Simulation summary

When SiGe in P3m1 is calculated with GFN1-xTB (tight binding), the conventional cell volume is 184.8 Å³, the number of formula units Z is 4 and the volume per atom is 23.11 Å³.